First-principles data

Rb2Cu2US4 (C2/m) | r2SCAN | magnetic moment 0.00 μB per formula unit
ZrMo3Fe3Ge6 (Cmm2) | rSCAN (remark: not the ground state) | magnetic moment 7.91 μB per formula unit
TiFeC (P-62m) | r2SCAN | magnetic moment 0.00 μB per formula unit
LaCu2O4 (C2/c) | r2SCAN+U (remark: the magnetic order is undecided) | magnetic moment 1.00 μB per formula unit
LaYAg2As4 (Cm) | r2SCAN+rVV10 | magnetic moment 0.00 μB per formula unit
Cs8AmO6 (R-3) | r2SCAN+rVV10 | magnetic moment 0.00 μB per formula unit
B2 GdAl (Pm-3m) | HSE06 (remark: other calculations of this phase find no net moment) | magnetic moment 7.12 μB per formula unit
Ni2SiAs (Pbca) | r2SCAN | magnetic moment 0.00 μB per formula unit
Zr6Ru7Ga16 (Fm-3m) | r2SCAN | magnetic moment 0.00 μB per formula unit
TiAu2 (I4/mmm) | AM05 | magnetic moment 0.24 μB per formula unit
HfZr2Ge2 (P4/mbm) | r2SCAN | magnetic moment 0.00 μB per formula unit
MgNi3V4O12 (C2/m) | PBE+U (remark: another spin order may be lower) | magnetic moment 2.0 μB per formula unit
SrGeTeO6 (P312) | PBEsol | magnetic moment 0.00 μB per formula unit
Mg7RuMo16O56 (P1) | HSE06 | magnetic moment 0.00 μB per formula unit
LiZn2InSeS3 (Pmn21) | r2SCAN+rVV10 | magnetic moment 0.00 μB per formula unit
Cs2AuH2 (P-3m1) | rev-vdW-DF2 | magnetic moment 0.00 μB per formula unit
silicon(IV) oxide (I-42d) | r2SCAN | magnetic moment 0.00 μB per formula unit
MoPd15Be16 (Fm-3m) | PBEsol | magnetic moment 0.00 μB per formula unit
HfNb2Fe9 (R-3m) | r2SCAN | magnetic moment 18.51 μB per formula unit
KZr2N3 (P-3m1) | HSE06 | magnetic moment 0.00 μB per formula unit
CsNaSn2O3 (R32) | r2SCAN+rVV10 | magnetic moment 0.00 μB per formula unit
copper difluoride (Cmc2_1) | HSE06+D3 | magnetic moment 0.00 μB per formula unit
BiCu4Ti2TaO12 (P1) | r2SCAN+U | magnetic moment 0.00 μB per formula unit
spinel Ge2SiN4 | r2SCAN | magnetic moment 0.00 μB per formula unit